Compound  Symmetry  Case  experiment  Theory  Remark  Result
Mg4GaBi2  P1  -  -  r2SCAN meta-GGA  metallic, and in good metals electrons carry most of the heat  bulk over shear modulus 2.62; longitudinal sound speed 3.04 km/s; transverse sound speed 1.53 km/s; mean sound speed 1.72 km/s; Debye temperature 176 K; minimum lattice thermal conductivity 0.40 W/(m K)
CoCr2B2  Cmmm  -  -  r2SCAN meta-GGA  -  reflectance (450 nm) 51 %; reflectance (550 nm) 53 %; reflectance (633 nm) 53 %; reflectance (650 nm) 53 %
ZnBa2Ge2O7  P-42_1m  -  -  r2SCAN meta-GGA  -  largest shear thickness coupling k2 0.7 %; largest clamped film e31f 0.16 C/m²; largest harvesting figure 0.3 GPa
B2 PdTi  -  at 2.5 GPa  -  HSE06 hybrid DFT  -  density of states within about 0.2 eV of the Fermi level 0.895 states/eV per atom; mean Fermi velocity 5.407 10⁵ m/s
beta-TeO3  -  Cl_{O}, in equilibrium with the phases into which the crystal would decompose  -  r²SCAN with HSE06 band edges  further charges may be stable  formation energy with Fermi level at valence band top (charge +1) 1.06 eV; formation energy with Fermi level at valence band top (charge 0) 3.95 eV
cubic double perovskite GaSr2SbO6  -  -  -  r2SCAN meta-GGA  -  electrons per atom (filled shells, Sb 5p) 1.1; band centre from the valence band top (filled shells, Sb 5p) -4.78 eV; electrons per atom (filled shells, O 2p) 5.2; band centre from the valence band top (filled shells, O 2p) -2.12 eV
Bi3InBa3  P6_3/m  -  -  r²SCAN+rVV10  -  energy above hull 99 meV/atom; cohesive energy 3.32 eV/atom; density 5.86 g/cm³; formation energy with spin-orbit coupling -0.903 eV/atom
Hf2SiGe  Amm2  -  -  GGA-PBEsol  -  density of states within about 0.2 eV of the Fermi level 0.254 states/eV per atom; shear modulus (Hill average) 84.37 GPa; Young's modulus (Hill average) 213.2 GPa; Drude plasma energy (mean over directions) 3.474 eV; resistivity times mean free path, ρλ (mean over directions) 26.16 10⁻¹⁶ Ω m²; Poisson's ratio (Hill average) 0.264
GaNdBaO4  P2_12_12_1  vanadium-for-Ga substitution  -  r²SCAN with HSE06 band edges  -  zero phonon line (hole capture at charge +1) 2.76 eV; relaxation energy (hole capture at charge +1) 1.04 eV; mean phonon energy (hole capture at charge +1) 72 meV; lower bound on the Huang Rhys factor (hole capture at charge +1) 14.4; emission peak if radiative (hole capture at charge +1) 1.72 eV
orthorhombic Mo3Gd2O12  -  -  -  r2SCAN meta-GGA  -  gap slope with pressure 9.1 meV/GPa; calculated gap slope with log volume -0.38 eV; calculated least direct gap slope with log volume -0.51 eV; log moment slope with log volume 0.01; hydrostatic bulk modulus 41.6 GPa
β-Sn  I41/amd  -1.2% uniaxial strain along [100]  unstrained Sn (β (white tin), tetragonal, I41/amd): resistivity = 11.5 μΩ cm (293 K)  GGA-PBEsol  -  resistivity at 300 K 10 μΩ cm
Pd4TiHf2Sb4  I-42m  -  -  r2SCAN meta-GGA  -  bulk over shear modulus 2.57; longitudinal sound speed 4.42 km/s; transverse sound speed 2.24 km/s; mean sound speed 2.51 km/s; Debye temperature 266 K; minimum lattice thermal conductivity 0.63 W/(m K)
IrCaGe2  Immm  -  -  r2SCAN meta-GGA  -  interband ε2 (0.5 eV) 54; interband ε2 (0.75 eV) 32; interband ε2 (1 eV) 26; interband ε2 (1.25 eV) 21; interband ε2 (1.5 eV) 21; interband ε2 (2 eV) 14
Ga2PdNb  P4/mmm  -  -  r2SCAN meta-GGA  -  quadrupole coupling size (Pd) 82.2 MHz; highest NQR line (Pd) 24.6 MHz; field gradient Vzz (Ga) -3.67 ×10²¹ V/m²; field gradient's asymmetry (Ga) 0.00; quadrupole coupling size (Ga) 15.2 MHz; highest NQR line (Ga) 7.58 MHz
CrFeF6  R-3  -  -  r²SCAN+U  -  field gradient Vzz (F) 11.7 ×10²¹ V/m²; field gradient's asymmetry (F) 0.25
Y6BaSi3B6O24F2  P3m1  -  -  r2SCAN meta-GGA  -  shear modulus 72.2 GPa; Young's modulus 187 GPa; Poisson ratio 0.29; density 4.48 g/cm³; hydrostatic bulk modulus 147 GPa; universal anisotropy index 0.56